RbCdAs (P4/nmm); r²SCAN; average volume per atom 29.6 Å3/atom
Ca(H2PO4)2·H2O (P-1); r2SCAN and r2SCAN+rVV10; max. polar LO freq. 3583 cm^-1